DFT results

Calculations on tetragonal zinc aluminum selenide ZnAl₂Se₄ [No. 111] (+0.75% [110] uniaxial strain) with PBEsol yield a minimum optical phonon frequency ω_min at the Γ point (imaginary modes negative) of 77.70 1/cm, a ⟨ε∞⟩ of 6.650 and a n∞ (orientational average) of 2.579.

With r²SCAN, we obtain for rhombohedral Ni₇Pr₂ (remark: metallic, and in good metals electrons carry most of the heat) a ratio of bulk modulus to shear modulus of 2.58, a vl of 4.86 km s⁻¹, a S-wave velocity VS of 2.46 km s⁻¹, a mean sound velocity vm of 2.76 km s⁻¹, a characteristic Debye temperature Θ of 336 K and a theoretical minimum κL of 0.91 W m⁻¹ K⁻¹.

Calculations on monoclinic SrPt₂InSn intermetallic [No. 11] with r²SCAN yield an ε′(633 nm) of -11 and an ε″(633 nm) of 16.

Calculations on rhombohedral MoS₂ (at 4 GPa) with vdW-DF-cx yield a minimum optical phonon frequency ω_min at the Γ point (imaginary modes negative) of 296.0 1/cm.

Calculations on CsZn2InCl6 [C2/c] with r²SCAN+rVV10 yield a dNN(Zn–Cl) of 2.21 angstrom, a dNN(In–Cl) of 2.97 angstrom and a dNN(Cs–Cl) of 3.53 angstrom.

With r²SCAN+U, we obtain for triclinic Fe₃MnCa₄Si₁₀O₃₀ [No. 1] a principal EFG component Vzz at the Mn site of -6.26 ×10²¹ V/m², a (Vxx − Vyy)/Vzz at the Mn site of 0.41, a Mn quadrupolar coupling constant CQ (absolute value) of 49.9 MHz and a highest-frequency Mn NQR line of 14.5 MHz.

Calculations on tetragonal Al₂CTe [No. 122] with r²SCAN yield an electron–LO-phonon coupling constant αe of 0.348, a polaronic binding energy of a conduction electron of 21 meV, an electron polaron effective mass of 0.32 m0 and an average energy of the polar longitudinal-optic modes of 60 meV.

Calculations on HfMn2B2 [I4/mmm] with r²SCAN (remark: metallic, and in good metals electrons carry most of the heat) yield a ratio of bulk modulus to shear modulus of 1.31, a vl of 6.25 km s⁻¹, a S-wave velocity VS of 3.84 km s⁻¹, a mean sound velocity vm of 4.24 km s⁻¹, a characteristic Debye temperature Θ of 570 K and a theoretical minimum κL of 1.6 W m⁻¹ K⁻¹.

Calculations on TlCuAsO4 [C2/c] with r²SCAN yield a mean Tl on-site force constant of 38 N/m, a mean Cu on-site force constant of 236 N/m, a mean As on-site force constant of 734 N/m and a mean O on-site force constant of 251 N/m.

Calculations on the Ta_Mg defect in cubic magnesium zinc selenide MgZn₇Se₈ [No. 216] with HSE06 (remark: further charges may be stable) yield a triple donor level (2+/3+) above Ev of 0.41 eV, a triple donor level (2+/3+) below Ec of 2.08 eV, a double donor level (+/2+) above Ev of 0.96 eV and a double donor level (+/2+) below Ec of 1.53 eV.

Calculations on hexagonal manganese silicide Mn₂Si [No. 189] with r²SCAN yield a ΔEf of -0.32 eV atom⁻¹.

With r²SCAN, we obtain for orthorhombic lanthanum scandium silicide LaSc₄Si₄ [No. 19] a La 5d electron count per atom (filled states) of 2.4, a La 5d-band center vs. EF (occupied states) of -2.46 eV, a La 4f electron count per atom (filled states) of 0.2, a La 4f-band center vs. EF (occupied states) of -1.78 eV, a Sc 3d electron count per atom (filled states) of 1.8 and a Sc 3d-band center vs. EF (occupied states) of -1.77 eV.

Calculations on triclinic C₁₅H₁₂N₄O₄ [No. 2] with HSE06 yield a calculated electronic band gap of 3.44 eV.

With r²SCAN+U, we obtain for tetragonal barium cobalt oxide Ba₃CoO₅ [No. 140] a magnetization M of 0.00 μ_B/atom.

Calculations on tetragonal Ru₃RhSn₈ intermetallic [No. 89] ((100) biaxial strain, ε = +1%) with PBEsol yield a minimum optical phonon frequency ω_min at the Γ point (imaginary modes negative) of 34.44 1/cm.

With r²SCAN, we obtain for BaCuAuGe2 [I-4m2] a dNN(Au–Ge) of 2.60 angstrom, a dNN(Cu–Ge) of 2.60 angstrom and a dNN(Ba–Ge) of 3.47 angstrom.

Calculations on holes in monoclinic Sr₂P₂S₆ [No. 14] with HSE06 + spin-orbit coupling yield a peak thermoelectric power factor per relaxation time at 300 K of 12 ×10¹⁰ W/(m K² s), a peak thermoelectric power factor per relaxation time at 600 K of 18 ×10¹⁰ W/(m K² s) and a peak thermoelectric power factor per relaxation time at 900 K of 20 ×10¹⁰ W/(m K² s).

Calculations on a random alloy of HgTe0.257S0.743 [F-43m] with r²SCAN+rVV10 yield a ΔH_mix of 15.5 meV/atom, an interaction parameter of mixing Ω_mix of 0.162 eV per shared site, a calculated density of 7.73 g/cm³ and a relative volume of mixing ΔV_mix/V_Vegard of -0.5 %.

With LDA, we obtain for rhombohedral CdCN₂ [No. 166] a calculated electronic band gap of 2.14 eV.

Calculations on triclinic C₁₂H₈Br₂CoN₄ [No. 2] with r²SCAN+rVV10 yield an energy above the convex hull of 285 meV/atom, a cohesive energy of 5.11 eV atom⁻¹ and a calculated density of 2.15 g/cm³.

Calculations on triclinic C₂₆H₃₄N₂O₄S₄ [No. 2] with r²SCAN+rVV10 yield a hole effective mass at 2° from the a axis of 0.94 m0 and an effective mass of holes at 2° to the ac-plane normal of 1.5 m0.

Calculations on orthorhombic indium niobium oxide InNbO₄ [No. 63] with r²SCAN yield a ratio of bulk modulus to shear modulus of 2.07, a vl of 4.93 km s⁻¹, a S-wave velocity VS of 2.67 km s⁻¹, a mean sound velocity vm of 2.98 km s⁻¹, a characteristic Debye temperature Θ of 362 K and a theoretical minimum κL of 0.95 W m⁻¹ K⁻¹.

With r²SCAN, we obtain for monoclinic VCeO₄Cl [No. 12] (absolute temperature 300 K) a 50% thermal conductivity accumulation frequency of 52 1/cm and a 90% thermal conductivity accumulation frequency of 254 1/cm.

Calculations on KHg2-type Al₂Sr(101) (terminated by Sr over 2 Al) with r²SCAN yield a scalar surface stress ½ Tr f (positive if tensile) of 0.9 N/m.

With r²SCAN, we obtain for tetragonal gadolinium vanadium oxide GdV₂O₄(103) [No. 141] a surface energy per unit area of 1.54 J m-2.

With vdW-DF3-opt1, we obtain for Pb4MgS3Se2 [I4mm] a volume per atom of 25.6 Å³ per atom.

With r²SCAN, we obtain for cubic Hf₃N₄ [No. 220] an RMS displacement per Cartesian direction of N atoms at 0 K of 5.0 pm, an RMS displacement per Cartesian direction of N atoms at 300 K of 6.1 pm, an RMS displacement per Cartesian direction of Hf atoms at 0 K of 2.7 pm and an RMS displacement per Cartesian direction of Hf atoms at 300 K of 5.6 pm.

Calculations on rhombohedral K₂SnN₆H₁₂(112̄0) [No. 148] (terminated by H over H, H, N, H, H, 2 N and H, from the bulk band edges) with HSE06 yield a surface ionisation energy of 5.38 eV.

Calculations on monoclinic Cu₆Ba₃SiGe₂ [No. 12] ((001) biaxial strain, ε = +2.25%) with HSE06 yield a calculated electronic band gap of 0.00 eV.

With r²SCAN, we obtain for orthorhombic V₄W₃Mo intermetallic [No. 47] a small-sphere absorption in water over the 400–700 nm range of 11 μm²/μm³ and a small-sphere absorption in water over the 700–1350 nm range of 4.6 μm²/μm³.

Calculations on delta-TiU₂ with r²SCAN yield a ΔEf of -0.10 eV atom⁻¹.

Calculations on InAl2P2Bi [I-4m2] with PBEsol yield an elastic-constant Debye temperature TD of 292.7 K.